1. AlPtTh [P31m], neutral Va$_\text{Th}$, 54-atom cell, from the pure elements: r2SCAN+SOC (remark: doubtful: it includes the strain energy of another functional's geometry) ΔE$_f$ 3.7 eV
2. AlZr$_3$C [Cmcm], neutral C$_\text{i}$, 30-atom cell, from the pure elements: PBEsol ΔE$_f$ -0.3 eV
3. Zn$_2$Cd$_9$Hg$_9$Te$_4$S$_{16}$ [P2], neutral Va$_\text{Cd}$, Cd-rich: r2SCAN+rVV10 ΔE$_f$ 3.3 eV
4. CuAu$_{14}$Ge [Amm2], neutral Ge$_\text{Au}$ (site 4 of 7), 32-atom cell, from the pure elements: rev-vdW-DF2 (remark: doubtful: it includes the strain energy of another functional's geometry) ΔE$_f$ 0.1 eV
5. VPt2Se4Te2 [C2/m], neutral V-on-Te antisite, 27-atom cell, from the pure elements: HSE06+D3(BJ) (remark: doubtful: it includes the strain energy of another functional's geometry) ΔE$_f$ 0.9 eV
6. TiZr$_3$Pb$_4$O$_{12}$ [I4mm], neutral Va$_\text{Ti}$, Ti-rich: r2SCAN (remark: Another defect let the crystal relax to a form that is 3 meV per atom lower, so the crystal is unstable at 0 K) ΔE$_f$ 12.5 eV
7. SnCdSe$_2$ [P$\bar{1}$], neutral Va$_\text{Cd}$ (site 1 of 2), 24-atom cell, from the pure elements: PBEsol ΔE$_f$ 0.9 eV
8. CuY$_3$Mg$_3$Ge$_2$ [P$\bar{6}$2m], neutral H$_\text{i}$, 27-atom cell, from the pure elements: r2SCAN ΔE$_f$ -0.2 eV
9. Al$_3$InAu$_2$ [P$\bar{4}$m2], neutral Au$_\text{In}$, 24-atom cell, from the pure elements: PET-OMat-S (machine-learned potential) ΔE$_f$ 0.2 eV
10. CaPd4Au8 [C2/m], neutral Au interstitial, 26-atom cell, from the pure elements: r2SCAN ΔE$_f$ 1.3 eV
11. Al$_3$Ga$_2$InP$_6$ [P3m1], neutral Al$_\text{In}$, 48-atom cell, from the pure elements: MACE-MPA-0 (machine-learned potential) ΔE$_f$ -1.1 eV
12. CrLaSe$_3$ [Pnma], neutral Va$_\text{La}$, La-rich: r2SCAN ΔE$_f$ 5.9 eV
13. W$_2$Ag$_3$LiO$_8$ [Pnnm], neutral Va$_\text{O}$, O-rich: r2SCAN+U ΔE$_f$ 3.9 eV
14. Al4TiGeO10 [Amm2], neutral Ti-on-Al antisite (site 2 of 2), 48-atom cell, from the pure elements: SevenNet-l3i5+D3(BJ) (machine-learned potential) ΔE$_f$ 0.3 eV
15. Ti2RhPtCu2Al2 [P-4m2], neutral Cu vacancy (site 1 of 2), 32-atom cell, from the pure elements: r2SCAN+SOC ΔE$_f$ 0.4 eV
16. Cs$_3$PoSe [P$\bar{6}$], neutral Se$_\text{Po}$ (site 2 of 2), 30-atom cell, from the pure elements: r2SCAN ΔE$_f$ -0.3 eV